Y3Os2O10 [P-1, triclinic]
functional: r2SCAN
enthalpy of formation: -2.51 eV atom⁻¹

BiCuF6 [R-3, rhombohedral]
functional: r2SCAN
enthalpy of formation: -2.11 eV atom⁻¹

Ni2Pt6Ge [C2/m, monoclinic]
functional: r2SCAN
enthalpy of formation: -0.17 eV atom⁻¹

Al5As2 [P-4m2]
functional: r2SCAN
enthalpy of formation: -0.23 eV atom⁻¹

La3RhSe2 [I4/mmm, tetragonal]
functional: BEEF-vdW
remark: doubtful: it includes the strain energy of another functional's geometry
enthalpy of formation: -1.54 eV atom⁻¹

YNiZn2 [Cmcm, orthorhombic]
functional: r2SCAN
enthalpy of formation: -0.42 eV atom⁻¹

CsIn5Bi2 [P3m1, trigonal]
functional: PET-MAD-S 1.6 (machine-learned potential)
enthalpy of formation: -0.07 eV atom⁻¹

Ag2Au7Cu [Pm, monoclinic]
functional: HSE06
enthalpy of formation: -0.04 eV atom⁻¹